First-principles data

According to hybrid DFT (HSE06), stannite Cu<sub>2</sub>CdSiTe<sub>4</sub> (#121) has a unit cell volume (Z = 2) of 452.3 Å³ and a volume per atom of 28.27 Å³.
According to PET-OMat-S (machine-learned potential), intermetallic YAg<sub>2</sub>Al<sub>3</sub> (#191) has a unit cell volume (18 atoms) of 347.1 Å³.
According to MS2, Mn2SeTe (P4/mmm) (remark: not the ground state) has a cell volume of 87.55 Å³ and a number of formula units Z of 1.
At the DFT (r2SCAN) level, Sc2Ti2SiGe (Imma) shows a unit cell volume of 439.4 Å³ and a number of formula units Z of 4.
According to PET-OMat-S (machine-learned potential), HfZrIn (P4/nmm) has a unit cell volume of 140.5 Å³ and a number of atoms in the cell of 6.
According to SevenNet-l3i5 (machine-learned potential), Br4 Cs3 F4 Rb1 (#38) has a unit-cell volume of 766.0 Å³ and a number of formula units Z of 2.
According to hybrid DFT (HSE06), As1 H1 Ti1 (#216) has a cell volume V of 187.4 Å³ and a number of formula units Z of 4.
At the r2SCANh level, the copper cadmium gallium telluride CuCd<sub>2</sub>GaTe<sub>4</sub> (#82) shows a unit cell volume (Z = 2) of 494.6 Å³.
According to DFT (LDA), hexagonal close-packed Ni has a volume of the conventional unit cell of 20.16 Å³ and a number of atoms in the cell of 2.
At the DFT (r2SCAN) level, C1 Sb1 Sc2 (#194) shows a unit cell volume of 144.0 Å³ and a number of formula units Z of 2.
At the hybrid DFT (HSE06) level, the zirconium ruthenium sulfide Zr<sub>6</sub>RuS (#2) shows a unit cell volume (Z = 1) of 167.1 Å³ and a volume per atom of 20.88 Å³.
At the hybrid DFT (HSE06) level, Nb6InBi (Pm-3) shows a volume of the unit cell (8 atoms) of 149.9 Å³.
At the PET-OMat-S (machine-learned potential) level, Pt2B (Pnnm) shows a cell volume V (Z = 2) of 79.87 Å³ and a volume per atom of 13.31 Å³.
At the SevenNet-0 (machine-learned potential) level, CuAuO2 (R-3m) shows a unit cell volume (hexagonal axes, 12 atoms) of 168.3 Å³.
At the DFT (PBEsol) level, ordered HfTa<sub>2</sub>Si<sub>0.5</sub>Ge<sub>1.5</sub> (#38) shows a unit cell volume of 332.3 Å³ and a number of atoms in the cell of 20.
According to r2SCAN+rVV10, Sc2Si5Sb3 (R-3m) has a volume of the conventional unit cell (hexagonal axes) of 636.0 Å³ and a number of formula units Z of 3.
At the PBE+D3(BJ) level, the niobium tungsten selenide NbWSe<sub>4</sub> (#8) shows a conventional cell volume (Z = 2) of 242.8 Å³ and a volume per atom of 20.23 Å³.
According to vdW-DF3-opt2, ilmenite-type CdTiO<sub>3</sub> has a cell volume (hexagonal axes, 30 atoms) of 355.8 Å³.
At the DFT (r2SCAN) level, Al2 Be1 P4 Si1 (#121) shows a unit-cell volume of 297.8 Å³, a number of formula units Z of 2 and a volume per atom of 18.61 Å³.
At the SevenNet-0+D3(BJ) (machine-learned potential) level, F2 N2 O6 Zr1 (#164) shows a unit-cell volume of 135.7 Å³ and a number of formula units Z of 1.
According to GFN1-xTB (tight binding), ordered Ge<sub>0.9</sub>Si<sub>0.1</sub> (#160) has a cell volume (hexagonal axes, 30 atoms) of 723.9 Å³ and a volume per atom of 24.13 Å³.
At the r2SCAN50 level, the copper zinc tin sulfide Cu<sub>2</sub>ZnSnS<sub>4</sub> (#121) shows a cell volume V of 320.2 Å³ and a number of formula units Z of 2.
According to rigid-ion Morse (force field), Ti3SiO8 (P3m1) has a unit cell volume of 259.3 Å³, a number of formula units Z of 1 and a volume per atom of 21.61 Å³.
According to r2SCAN+rVV10, the silver arsenide Ag<sub>3</sub>As (#44) has a unit-cell volume of 140.0 Å³, a number of formula units Z of 2 and a volume per atom of 17.50 Å³.
According to SevenNet-l3i5 (machine-learned potential), intermetallic RuAl<sub>2</sub> (#70) has a unit cell volume of 337.5 Å³ and a number of formula units Z of 8.
According to SOGGA, intermetallic Nb<sub>3</sub>Zr<sub>3</sub>VBi<sub>2</sub> (#189) has a cell volume V (9 atoms) of 181.2 Å³ and a volume per atom of 20.13 Å³.
At the DFT (r2SCAN) level, the calcium molybdenum oxide CaMoO<sub>4</sub> (#141) shows a unit cell volume (Z = 4) of 359.4 Å³.
At the PET-OMat-S (machine-learned potential) level, CsCl-type RuTi shows a volume of the unit cell of 29.24 Å³, a number of formula units Z of 1 and a volume per atom of 14.62 Å³.
At the PET-OMat-S (machine-learned potential) level, spinel NiCo<sub>2</sub>S<sub>4</sub> shows a volume of the conventional unit cell of 814.5 Å³ and a number of formula units Z of 8.
According to MACE-MPA-0 (machine-learned potential), As1 Hg1 Sb1 Sr2 (#36) has a unit cell volume of 627.4 Å³ and a number of formula units Z of 4.
At the MACE-MPA-0 (machine-learned potential) level, ordered GeSe<sub>0.5</sub>S<sub>0.5</sub> (#26) shows a unit cell volume of 191.4 Å³ and a number of atoms in the cell of 8.
According to DFT (LDA), TaZrN (P4/nmm) has a conventional cell volume of 84.48 Å³ and a number of formula units Z of 2.